Li<sub>2</sub>O-doped SiO<sub>2</sub> glass (11.7 mol% Li<sub>2</sub>O) by r2SCAN+rVV10 (remark: a learned potential made the glass) -> specific heat capacity in the harmonic approximation at 100 K 0.285 J/(g K), specific heat capacity in the harmonic approximation at 150 K 0.452 J/(g K), specific heat capacity in the harmonic approximation at 200 K 0.592 J/(g K), specific heat capacity in the harmonic approximation at 250 K 0.708 J/(g K), specific heat capacity in the harmonic approximation at room temperature 0.804 J/(g K), specific heat capacity in the harmonic approximation at 400 K 0.950 J/(g K)
Ga<sub>2</sub>Mn<sub>2</sub>S<sub>5</sub> [P-3m1] by r2SCAN+rVV10 -> shear elastic modulus 25.6 GPa, Young modulus 65.0 GPa, Poisson ratio 0.27, ρ<sub>calc</sub> 3.83 g/cm^3, incompressibility K 43.8 GPa, universal anisotropy index A^U 1.2 [observed: density = 3.73 g/cm³ (trigonal)]